Calculated properties

crystal; symmetry; case; method; remark; Seebeck coefficient at 600 K (doping 1e+18 per cm³) [μV/K]; Seebeck coefficient at 600 K (doping 1e+19 per cm³) [μV/K]; Seebeck coefficient at 600 K (doping 1e+20 per cm³) [μV/K]; Seebeck coefficient at 600 K (doping 1e+21 per cm³) [μV/K]
monoclinic VAgF₆; C2/m, no. 12; conduction-band electrons; HSE06 + spin-orbit coupling; The electrons are so heavy that they may hop rather than move in bands, which the calculation assumes; -839; -640; -442; -245
K2CuVS4; Fddd; electrons; HSE06 + spin-orbit coupling; -; -745; -546; -348; -154